| Crystal | Method | Work of adhesion W_adh for rigid separation [J/m2] | Interlayer distance [Å] | WF of the contact [eV] | Vacuum level shift on adding the 2D layer [eV] |
|---|---|---|---|---|---|
| 1L tin disulfide contacted by platinum ditelluride | r2SCAN+rVV10 | 0.267 | 3.377 | 4.375 | 0.797 |
| 1L tin monoxide contacted by titanium diselenide | r2SCAN+rVV10 | 0.237 | 3.527 | 5.519 | -0.356 |
| 1L arsenene contacted by niobium disulfide | r2SCAN+rVV10 | 0.299 | 3.22 | 6.27 | -0.818 |
| monolayer SnS2 on Cd(0001) | r2SCAN+rVV10 | 0.575 | 2.98 | 3.91 | 1.15 |